* ordered Sn0.5Ge0.5 (P6_3/mmc, #194): DFT-r2SCAN conventional cell volume (4 atoms) 96.41 Å³
* BaIr2 (P4_332, #212): DFT-PBEsol conventional cell volume (Z = 4) 299.8 Å³
* CuGeAsS (R3m, #160): DFT-r2SCAN conventional cell volume (hexagonal axes, 12 atoms) 240.6 Å³
* BaU4O10 (I4/mmm): r2SCAN+U conventional cell volume 421.2 Å³, number of formula units Z 2, volume per atom 14.04 Å³
* NaGdCuI5 (C2, #5): DFT-r2SCAN conventional cell volume (Z = 4) 1203 Å³, volume per atom 37.58 Å³
* V3Sb2Se3 (P-62m, #189): DFT-PBEsol conventional cell volume 155.5 Å³, number of atoms in the cell 8, volume per atom 19.44 Å³
* MgZnAsI (R-3m): PET-OMat-S+D3(BJ) (machine-learned potential) conventional cell volume (hexagonal axes) 577.3 Å³, number of formula units Z 6, volume per atom 24.05 Å³
* Te2S5 (C2, #5): r2SCAN+rVV10 conventional cell volume 410.8 Å³, number of atoms in the cell 14
* Pb2SSe (R-3m, #166): DFT-PBE conventional cell volume (hexagonal axes) 341.7 Å³, number of formula units Z 3, volume per atom 28.47 Å³
* Sr4Cu2Ti2O11 (I4/mmm): DFT-r2SCAN conventional cell volume (Z = 2) 460.2 Å³
* ordered Sc0.8Ga0.2N (Immm, #71): DFT (LDA) conventional cell volume (20 atoms) 211.4 Å³
* MgHfNi2 (Immm, #71): r2SCAN+rVV10 conventional cell volume (8 atoms) 116.0 Å³, volume per atom 14.50 Å³
* AlB2-type chromium diboride: DFT-r2SCAN conventional cell volume (Z = 1) 23.46 Å³
* ordered Sn0.5Ge0.125Si0.375 (Cm, #8): DFT (LDA) conventional cell volume (16 atoms) 419.2 Å³
* Ag3Ni2In (P-6m2, #187): DFT-PBEsol conventional cell volume (6 atoms) 91.96 Å³
* Ag3P3H4 (C2/c, #15): DFT-r2SCAN conventional cell volume (40 atoms) 696.4 Å³